DFT results

Ca2Li2Si5O13 (No. 2); r²SCAN; hole effective mass mh* at 7° from [100] 14 m_0; effective mass of holes at 7° to the b-axis 42 m_0
Ru2NiTi3 (No. 123); r²SCAN; interband ε2 at 0.5 eV 62; interband ε2 at 0.75 eV 36; interband ε2 at 1 eV 25; interband ε2 at 1.25 eV 24; interband ε2 at 1.5 eV 24; interband ε2 at 2 eV 27
MnPtO4 (P21/c); HSE; maximum absolute site-projected moment within Mn spheres 2.59 μ_B
BiAgSe2 (No. 227), (100)-oriented surface; r²SCAN+rVV10; E_surf 0.50 J m⁻²
Sr5As2P6 (No. 12); r²SCAN+rVV10; enthalpy of formation -1.05 eV atom⁻¹
CePb2KBr8 (No. 10); r²SCAN+U shifted to the HSE06 gap; direct absorption onset at α = 1 μm⁻¹ 4.88 eV; calculated absorption onset relative to the band gap 0.96 eV; direct absorption onset at α = 10 μm⁻¹ 5.72 eV; direct contribution to the absorption coefficient at 589 nm 0.00 per μm; ideal PCE at 0.5 μm absorber thickness (direct transitions only) 0.0 %
Ba4SnSbO (Cmcm); r²SCAN+rVV10; (ρλ)_max (worst transport axis) 172 ×10⁻¹⁶ Ω m²; spin polarisation of the current -38 %
PbAgNa2F8 (No. 65); r²SCAN; n(F 2p) per atom summed over filled states 5.6; band center ε_2p − E_VBM of occupied F states -2.89 eV
WLaRaKO6 (No. 216); r²SCAN shifted to the HSE06 gap; static refractive index n(0) 2.05; high-frequency relative permittivity 4.19; 589 nm refractive index 2.10; νd 25; direct absorption onset at α = 1 μm⁻¹ 4.34 eV; calculated absorption onset relative to the band gap 0.42 eV
Ca2ZnRuO6 (C2/m); r²SCAN; (ρλ)_max (worst transport axis) 55.0 ×10⁻¹⁶ Ω m²; spin polarisation of the current 100 %
NbMnMg30O32 (No. 123); r²SCAN+U; manganese electric field gradient (Vzz) 0.61 ×10²¹ V/m²; asymmetry parameter of the electric field gradient at Mn 0.00; magnitude of the Mn quadrupole coupling constant 4.89 MHz; highest nuclear quadrupole resonance frequency of manganese 1.47 MHz; niobium electric field gradient (Vzz) 0.38 ×10²¹ V/m²; asymmetry parameter of the electric field gradient at Nb 0.00
Rb7H5S (No. 63); r²SCAN+rVV10; hole effective mass along a 1.1 m_0